DFT results

When tetragonal Au2HgGeTe4 (No. 121) is calculated with r2SCAN+SOC, the cell volume V (16 atoms) is 503.9 Å³.
We ran r2SCAN+rVV10 on monoclinic Cu(OCN)2 (No. 12) and found that its cell volume V (Z = 2) is 169.7 Å³.
We ran N12 on rhombohedral Ir3Sn2Pb (No. 155) and found that its cell volume V (hexagonal axes, Z = 6) is 709.3 Å³.
When tetragonal La2CoIr3Ge4 (No. 115) is calculated with r²SCAN, the cell volume V is 185.1 Å³ and the number of formula units Z is 1.
When Rb4Th2(P2Se6)3 (P-1) is calculated with r2SCAN+rVV10, the cell volume V is 1726 Å³ and the number of formula units Z is 2.
When monoclinic Cs4Pd2Te3Se (No. 6) is calculated with r²SCAN, the cell volume V is 370.8 Å³ and the number of formula units Z is 1.
When Sc2O2S (P-3m1) is calculated with PBEsol, the cell volume V is 66.40 Å³ and the number of atoms in the cell is 5.
We ran r²SCAN on tetragonal TbNi2Ge2 (No. 139) and found that its cell volume V is 159.2 Å³, its number of formula units Z is 2 and its volume per atom is 15.92 Å³.
We ran PBE on rhombohedral CdZnSeTe (No. 160) and found that its cell volume V (hexagonal axes) is 360.2 Å³, its number of formula units Z is 3 and its volume per atom is 30.02 Å³.
We ran r²SCAN on cubic Sc3GaO (No. 221) and found that its cell volume V is 81.55 Å³ and its number of formula units Z is 1.
We ran PBE on tetragonal Ca2Eu2Sb2O (No. 139) and found that its cell volume V is 387.1 Å³ and its number of atoms in the cell is 14.
When rock-salt LaTe is calculated with PBEsol, the cell volume V is 266.6 Å³, the number of formula units Z is 4 and the volume per atom is 33.33 Å³.
When V2W (Fmmm) is calculated with SevenNet-0 (machine-learned potential), the cell volume V is 171.0 Å³ and the number of formula units Z is 4.
When orthorhombic Nd2Co3B2C4 (No. 65) is calculated with PBE, the cell volume V is 226.4 Å³ and the number of atoms in the cell is 22.
We ran PBE+D4 on monoclinic Ga2Al2PAs3 (No. 8) and found that its cell volume V is 355.1 Å³ and its number of formula units Z is 2.
We ran mBEEF on cubic Pb2CoSbO6 (No. 225) (remark: doubtful: the cells may be in different spin or electronic states, so their differences needn't come from the stated change) and found that its cell volume V (40 atoms) is 507.3 Å³.
When tetragonal Nb2WMo (No. 123) is calculated with PET-OMat-S (machine-learned potential), the cell volume V is 68.11 Å³ and the number of formula units Z is 1.
When tetragonal Ge2Si5C (No. 82) is calculated with HSE06, the cell volume V (16 atoms) is 280.5 Å³ and the volume per atom is 17.53 Å³.
When monoclinic AgAl (No. 6) is calculated with r²SCAN, the cell volume V is 131.4 Å³, the number of atoms in the cell is 8 and the volume per atom is 16.43 Å³.
We ran PBEsol on triclinic Cs2S2O7 (No. 1) and found that its cell volume V (Z = 1) is 226.1 Å³ and its volume per atom is 20.55 Å³.
When monoclinic Na2B4O6(C2O4) (No. 6) is calculated with r²SCAN, the cell volume V (18 atoms) is 273.6 Å³.
We ran r²SCAN on monoclinic TaNbPt2Pd8 (No. 12) and found that its cell volume V is 366.5 Å³ and its number of formula units Z is 2.
When tetragonal ScAsO4 (No. 109) is calculated with r²SCAN, the cell volume V (Z = 4) is 255.1 Å³.
When tetragonal Cr2CoIr (No. 123) is calculated with r²SCAN, the cell volume V (4 atoms) is 50.80 Å³.